Simulation summary

rock-salt SnTe [Fm-3m] by HSEsol -> total magnetic moment 0.00 μB/formula unit
Cu3Rh2 [#139] by optB88-vdW (remark: doubtful; another spin order may be lower) -> magnetic moment 0.71 μB/formula unit
Sr2YCr3O8 [P4/mmm] by DFT (r2SCAN) -> net moment 0.00 μB per formula unit
Sn3CaTe4 [#217] by DFT (r2SCAN) -> net magnetic moment 0.00 μB/formula unit